Computed values

crystal & space group & theory & volume [Å³/atom] \\
\hline
orthorhombic VTi₃N₄ & Cmmm & GGA-PBEsol & 9 \\